Calculations on Ge$_4$WSiO$_8$ (#10) with GGA-PBEsol yield an energy of formation of -1.62 eV per atom.